{"compound": "rhombohedral Ga4CoRh2La", "space_group": "R-3m", "method": "r²SCAN", "conventional cell volume (hexagonal axes) [Å³]": 403.3, "number of formula units Z": 3}
{"compound": "trigonal W2NaRb2CsS8", "space_group": "P-3m1", "method": "HSE06+D3", "volume of the conventional unit cell [Å³]": 407.1, "number of formula units Z": 1}
{"compound": "TiV", "space_group": "Pm-3m", "method": "GGA-PBEsol", "volume of the conventional unit cell (2 atoms) [Å³]": 29.96}
{"compound": "hexagonal CoWP2", "space_group": "P63/mmc", "method": "GGA-PBE", "unit cell volume (8 atoms) [Å³]": 106.2, "volume per atom [Å³]": 13.27}
{"compound": "CsTmO2", "space_group": "R-3m", "method": "GGA-PBEsol", "cell volume V (hexagonal axes, Z = 3) [Å³]": 211.6}
{"compound": "triclinic Zn3Li2P2H2", "space_group": "P1", "method": "r²SCAN", "unit cell volume (72 atoms) [Å³]": 1247}
{"compound": "monoclinic perovskite MnBiO3", "space_group": "C2/c", "method": "optB86b-vdW", "unit cell volume (Z = 8) [Å³]": 484.4}
{"compound": "monoclinic TaZr3Se8", "space_group": "C2/m", "method": "rVV10", "volume of the conventional unit cell [Å³]": 602.6, "number of atoms in the cell": 24}
{"compound": "orthorhombic Nb2BaO6", "space_group": "Pbam", "method": "r²SCAN", "unit cell volume (18 atoms) [Å³]": 250.2, "volume per atom [Å³]": 13.90}
{"compound": "monoclinic TiInZnF6", "space_group": "C2/c", "method": "r2SCAN+U", "volume of the unit cell (Z = 4) [Å³]": 596.5}
{"compound": "Th3P4", "space_group": "I-43d", "method": "r²SCAN", "conventional cell volume [Å³]": 652.7, "number of formula units Z": 4, "volume per atom [Å³]": 23.31}
{"compound": "Cu", "space_group": "Fm-3m", "method": "r²SCAN", "cell volume (4 atoms) [Å³]": 45.89, "volume per atom [Å³]": 11.47}
{"compound": "Sn3Si6C", "space_group": "Cm", "method": "HSE", "conventional cell volume [Å³]": 434.8, "number of atoms in the cell": 20}
{"compound": "WTaS2Se2", "space_group": "P3m1", "method": "PBE+D3(BJ)", "unit-cell volume (Z = 2) [Å³]": 231.6, "volume per atom [Å³]": 19.30}
{"compound": "SiSn", "space_group": "P63/mmc", "method": "SevenNet-l3i5 (machine-learned potential)", "cell volume [Å³]": 92.32, "number of atoms in the cell": 4}
{"compound": "rhombohedral ScGa3O6", "space_group": "R32", "method": "r2SCAN+D3(BJ)", "cell volume V (hexagonal axes, Z = 6) [Å³]": 604.7}
{"compound": "monoclinic Sn2Pb2S3Te", "space_group": "Cm", "method": "MACE-MPA-0 (machine-learned potential)", "cell volume [Å³]": 458.0, "number of formula units Z": 2}
{"compound": "monoclinic MgPNS2", "space_group": "P21/c", "method": "r2SCAN+rVV10", "cell volume V [Å³]": 350.6, "number of formula units Z": 4}
{"compound": "monoclinic RuMg2Cl6", "space_group": "C2/m", "method": "r2SCAN+rVV10", "cell volume (18 atoms) [Å³]": 381.6}
{"compound": "monoclinic K4O3", "space_group": "C2/m", "method": "r2SCAN+rVV10", "volume of the conventional unit cell [Å³]": 275.8, "number of atoms in the cell": 14}
{"compound": "hexagonal BiSeBr", "space_group": "P63mc", "method": "r2SCAN+rVV10", "unit cell volume (Z = 2) [Å³]": 189.6}
{"compound": "monoclinic SiGe7", "space_group": "Cm", "method": "DFT-LDA", "conventional cell volume [Å³]": 343.8, "number of atoms in the cell": 16, "volume per atom [Å³]": 21.49}
{"compound": "monoclinic Pb4MgS4Se", "space_group": "C2/m", "method": "r²SCAN", "cell volume V (Z = 2) [Å³]": 511.8}
{"compound": "orthorhombic IrCoGe2", "space_group": "Pmn21", "method": "r²SCAN", "unit-cell volume (8 atoms) [Å³]": 115.4, "volume per atom [Å³]": 14.43}
{"compound": "HfZrN2", "space_group": "Pmma", "method": "r2SCAN+SOC", "unit-cell volume [Å³]": 94.59, "number of atoms in the cell": 8, "volume per atom [Å³]": 11.82}
{"compound": "rhombohedral SnSi6C7", "space_group": "R3m", "method": "PET-OMAD-S (machine-learned potential)", "unit cell volume (hexagonal axes) [Å³]": 466.1, "number of atoms in the cell": 42}
{"compound": "cubic PbCsF3", "method": "CHGNet 0.3.0 (machine-learned potential)", "volume of the unit cell [Å³]": 118.5, "number of formula units Z": 1}
{"compound": "BaZn7O8", "space_group": "P3m1", "method": "r²SCAN", "conventional cell volume (Z = 1) [Å³]": 210.1}
{"compound": "triclinic NiCsF6", "space_group": "P-1", "method": "r2SCAN+U", "unit cell volume (Z = 1) [Å³]": 129.0}
{"compound": "Rh3Sb", "space_group": "Pmmn", "method": "r²SCAN", "cell volume (8 atoms) [Å³]": 121.4}
{"compound": "beta-BeI2", "method": "r2SCAN+D4", "unit cell volume [Å³]": 3259, "number of atoms in the cell": 96}
{"compound": "hexagonal Rh3W", "space_group": "P63/mmc", "method": "HSE", "conventional cell volume [Å³]": 110.6, "number of atoms in the cell": 8}